Q: What does HSE06+D3 give for monoclinic ordered BaTe0.25Se0.75S [No. 8]?
A: The volume of the unit cell (24 atoms) is 752.9 Å³ and the volume per atom is 31.37 Å³.

Q: What does SevenNet-l3i5 (machine-learned potential) give for LiBiO3 [R-3c]?
A: The volume of the unit cell (hexagonal axes) is 377.3 Å³ and the number of atoms in the cell is 30.

Task: estimate the GGA-PBEsol result for monoclinic cesium potassium lithium fluoride (Cs2K3LiF6) [No. 5].
Answer: volume of the unit cell 486.4 Å³ and number of formula units Z 2

Q: What does r2SCAN+U give for rhombohedral manganese oxide (Mn5O8) [No. 166]?
A: The volume of the unit cell (hexagonal axes, 39 atoms) is 426.7 Å³ and the volume per atom is 10.94 Å³.

Q: What does r2SCAN+U give for cubic sodium barium copper fluoride (Na4BaCu3F12) [No. 204]?
A: The volume of the unit cell (Z = 2) is 515.6 Å³.

Q: What does GGA-PBEsol give for Mg3Cd3S4Se2 [P4mm]?
A: The volume of the unit cell (Z = 1) is 234.5 Å³.

Task: estimate the r²SCAN result for orthorhombic Sr-Au-Sn compound SrAuSn2 [No. 63].
Answer: volume of the unit cell (Z = 4) 442.4 Å³

Task: estimate the r²SCAN result for monoclinic Ti-Al compound TiAl2 [No. 10].
Answer: volume of the unit cell 96.23 Å³ and number of atoms in the cell 6

Task: estimate the optB88-vdW result for hexagonal SiGe [No. 194].
Answer: volume of the unit cell 76.67 Å³ and number of formula units Z 2

Q: What does optPBE-vdW give for monoclinic zirconium indium arsenide (Zr2InAs) [No. 8]?
A: The volume of the unit cell is 183.2 Å³, the number of atoms in the cell is 8 and the volume per atom is 22.90 Å³.

Task: estimate the SOGGA result for orthorhombic Co-Pt-Cu compound Co2PtCu [No. 47].
Answer: volume of the unit cell (4 atoms) 47.38 Å³

Task: estimate the PET-OMAD-S (machine-learned potential) result for rhombohedral LuScSbBi [No. 160].
Answer: volume of the unit cell (hexagonal axes) 322.8 Å³ and number of atoms in the cell 12

Q: What does r²SCAN give for rhombohedral manganese gallium chromium sulfide (Mn2GaCr3S8) [No. 166]?
A: The volume of the unit cell (hexagonal axes, 42 atoms) is 781.6 Å³.

Q: What does GGA-PBE give for monoclinic WSi3O8 [No. 5]?
A: The volume of the unit cell (24 atoms) is 403.9 Å³ and the volume per atom is 16.83 Å³.

Q: What does MACE-MPA-0 (machine-learned potential) give for monoclinic HgZnCd4S4Se2 [No. 8]?
A: The volume of the unit cell is 637.0 Å³, the number of atoms in the cell is 24 and the volume per atom is 26.54 Å³.

Task: estimate the r2SCAN+rVV10 result for monoclinic copper scandium telluride (CuScTe2) [No. 12].
Answer: volume of the unit cell (16 atoms) 400.0 Å³